Computed values

Crystal; Symmetry; Case; Functional; Remark; Result; observed
monoclinic ZnInAlTe2Se2; C2; -; r2SCAN+rVV10; -; "field gradient Vzz (Zn) 1.09 ×10²¹ V/m²; field gradient's asymmetry (Zn) 0.99; quadrupole coupling size (Zn) 3.20 MHz; highest NQR line (Zn) 0.849 MHz; field gradient Vzz (In) 1.91 ×10²¹ V/m²; field gradient's asymmetry (In) 0.57"; -
Ag2AuSiS4; I-42m; (110) surface, ending in S over 2 Ag and, on the other side, ending in AuSiS2 over S; r2SCAN; -; "mean surface energy 0.35 J/m²; mean tensile surface stress averaged over directions 0.9 N/m"; -
rhombohedral Ba3P2O8; R-3m; -; optB88-vdW; -; calculated smallest direct gap 5.432 eV; -
tetragonal Ti2Ga3 (100) surface; P4/m; top layer Ga, then Ga and Ti; r2SCAN; -; work function 4.60 eV; -
monoclinic Gd2GeO5; P21/c; -; HSE06; -; calculated least direct gap 5.63 eV; -
wurtzite ZnS; P63mc; -; r2SCAN; -; "strongest infrared line 275 cm-1; strongest infrared line's intensity 340 km/mol; total infrared intensity 527 km/mol; highest polar longitudinal frequency 343 cm-1"; ZnS (cubic, F-43m): zone-centre LO phonon 349 cm⁻¹
tetragonal PZT 50/50; P4mm; H interstitial (H_i), in the growth that favours it most; r2SCAN with HSE06 band edges; -; "formation energy with Fermi level at valence band top (charge +1) -1.25 eV; formation energy with Fermi level at valence band top (charge 0) 1.60 eV; formation energy with Fermi level at valence band top (charge -1) 4.95 eV"; -
rhombohedral Tl2PbCr2O8; R-3m; free holes; r2SCAN with spin–orbit coupling; -; "highest power factor over relaxation time (300 K) 22 ×10¹⁰ W/(m K² s); highest power factor over relaxation time (600 K) 31 ×10¹⁰ W/(m K² s); highest power factor over relaxation time (900 K) 36 ×10¹⁰ W/(m K² s)"; -
hexagonal Cr3Ge; P63/mmc; -; HSE06; -; calculated band gap 0.00 eV; Cr3Ge (A15, Pm-3n): band gap 0 eV (a metal, no gap)
orthorhombic Ti3CuO (010) surface; Cmcm; top layer half a plane of O, then Ti; r2SCAN; -; tensile surface stress averaged over directions 1.0 N/m; -
trigonal barium metatantalate; P-31m; La-on-Ba substitution (La_Ba); r2SCAN with HSE06 band edges; -; "transition level above valence band (+1/0) 4.55 eV; transition level below conduction band (+1/0) 1.38 eV"; -
tetragonal Au2MgZnAs2; P-4m2; -; HSE06; -; density of states within about 0.2 eV of the Fermi level 0.126 states/eV per atom; -
monoclinic SrCa3Hf4O12; Pm; -; r2SCAN; -; "field gradient Vzz (Sr) -4.46 ×10²¹ V/m²; field gradient's asymmetry (Sr) 0.38; quadrupole coupling size (Sr) 32.9 MHz; highest NQR line (Sr) 5.41 MHz"; -
InBiTeSe; R3m; 1 + 1 superlattice; HSE06; -; volume 31.3 Å³/atom; -
orthorhombic Mg6Cu2Al; Immm; -; r2SCAN; -; "mean Bader charge (Mg) 1.39 e; mean Bader charge (Cu) -2.86 e; mean Bader charge (Al) -2.59 e"; -
monoclinic Na3YIn2O6; C2/m; -; r2SCAN shifted to the HSE06 gap; -; "onset of direct absorption at 1 per μm 4.32 eV; calculated onset above band gap 0.27 eV; onset of direct absorption at 10 per μm 4.84 eV; direct absorption at 589 nm 0.00 per μm; efficiency of an ideal solar cell 0.5 μm thick by direct absorption 0.0 %"; -
tetragonal LaOsSi3; I4mm; -; r2SCAN; -; volume 18.4 Å³/atom; -
wurtzite aluminum arsenide; P63mc; As-on-Al antisite (As_Al); r2SCAN with HSE06 band edges; further charges may be stable; emission width at 300 K (electron capture at charge +1) 0.24 eV; -
tetragonal Ba2SrGaO; P4/mmm; -; r2SCAN+rVV10; -; "field gradient Vzz (O) -0.43 ×10²¹ V/m²; field gradient's asymmetry (O) 0.00; quadrupole coupling size (O) 0.265 MHz; highest NQR line (O) 0.080 MHz"; -
monoclinic CaSbO2Br; P21/m; -; r2SCAN; -; r2SCAN gap without the coupling 3.58 eV; -
Pd5SbSe2; I4/mmm; -; r2SCAN+rVV10; -; "absorption of a small sphere in water (400 to 700 nm) 19 μm²/μm³; absorption of a small sphere in water (700 to 1350 nm) 5.7 μm²/μm³"; -
orthorhombic Sr2CeMgS5; Cmc21; -; HSE06; -; calculated band gap 1.91 eV; -
monoclinic Cs2Li2NiF6; C2/m; -; r2SCAN+U; -; "electron mass (normal to the bc plane) 4.2 m_e; electron mass (along b) 33 m_e; electron mass (along c) 45 m_e"; -
orthorhombic Y3MnO7; C2221; -; r2SCAN+U; -; "other spins edge below the valence band top 0.05 eV; other spins edge above the conduction band bottom 1.42 eV"; -
WMoS4; Amm2; electrons; r2SCAN with spin–orbit coupling; The undoped crystal's own electrons and holes change the coefficient by 10 μV/K or more up to 10¹⁸ per cm³ at 900 K, and the second set's often at heavier doping and lower temperature too. Those values hang on the gap, and on giving electrons and holes the same relaxation time. r2SCAN usually makes a gap too narrow. HSE06 gives these bands a gap of 1.49 eV; "highest power factor over relaxation time (300 K) 24 ×10¹⁰ W/(m K² s); highest power factor over relaxation time (600 K) 59 ×10¹⁰ W/(m K² s); highest power factor over relaxation time (900 K) 85 ×10¹⁰ W/(m K² s)"; -
rhombohedral NiAl2GeO6; R3; -; r2SCAN+U; -; mean spins with what they induce (Ni) 2 μB; -
rhombohedral La2RuOs3; R-3m; -; r2SCAN; -; "largest atomic moment 0.38 μB; magnetisation 0.09 T; size of the spin polarisation at Fermi level 6 %; lead of parallel spins over the best other order 4.9 meV per magnetic atom"; -
rhombohedral NaH3F4; R-3c; -; r2SCAN; -; "energy above hull 0.0 meV/atom; cohesive energy 3.49 eV/atom; density 2.15 g/cm³"; -
monoclinic hafnium oxide; P21/c; S–Mg defect pair (S_O–Mg_Hf); HSE06; "Mg_Hf–S_O(+6) may not be converged; shallow levels aren't counted"; highest stable charge 6 e; -
AsTe2; P21/c; -; r2SCAN+rVV10; -; "density 5.84 g/cm³; energy above competing phases 28 meV/atom; cohesive energy 2.67 eV/atom"; -
C2H7NS; Cc; -; r2SCAN+rVV10; -; "vibrational free energy (50 K) 240 meV/atom; vibrational free energy (100 K) 239 meV/atom; vibrational free energy (200 K) 233 meV/atom; vibrational free energy (298 K) 224 meV/atom; vibrational free energy (600 K) 179 meV/atom; vibrational free energy (1000 K) 87 meV/atom"; -
orthorhombic TiCrAl; Amm2; -; r2SCAN; -; magnetic moment 0.00 μB/atom; -